First-principles data

Calculations on a tantalum atom occupying a tin lattice site complexed with a nitrogen atom occupying an oxygen lattice site (Ta_Sn–N_O) in rutile SnO₂ (P4₂/mnm, No. 136) with r²SCAN (remark: N_O–Ta_Sn(+6) may not be converged; the host may rearrange around N_O–Ta_Sn(+6)) yield a metastable (6+/5+) charge transition level above the VBM of 0.18 eV.

Calculations on a nitrogen monovacancy complexed with a boron atom occupying a gallium lattice site (V_N–B_Ga) in wurtzite GaN (P6₃mc, No. 186) with r²SCAN yield a metastable (3+/2+) charge transition level above the VBM of 0.24 eV and a metastable (2+/+) charge transition level above the VBM of 0.07 eV.

Calculations on a magnesium atom occupying an aluminum lattice site complexed with a carbon atom occupying an aluminum lattice site (Mg_Al–C_Al) in corundum (Al₂O₃) with HSE (remark: C_Al–Mg_Al(-4) has rearranged away from the named sites; the host may rearrange around C_Al–Mg_Al(-4); C_Al–Mg_Al(-4) may not be converged) yield a metastable (3−/4−) charge transition level above the VBM of 6.36 eV and a metastable (3−/4−) charge transition level below the CBM of 1.74 eV.

Calculations on Si on Al's site in wurtzite AlN (P63mc) with HSE yield a metastable (0/−) charge transition level above the VBM of 5.40 eV and a metastable (0/−) charge transition level below the CBM of 0.20 eV.